TlSmS2 (R-3m), carriers: both by PBEsol, with the gap widened to HSE06's (remark: 4f levels left out) → ion-clamped dielectric constant (Eg increased to the HSE06 value) 6.6, static permittivity εs (HSE06-corrected band gap) 27.0
NaBiSe2 (R-3m, rhombohedral), carriers: holes by PBEsol, with the gap widened to HSE06's → ion-clamped dielectric constant (Eg increased to the HSE06 value) 9.7, static permittivity εs (HSE06-corrected band gap) 39.8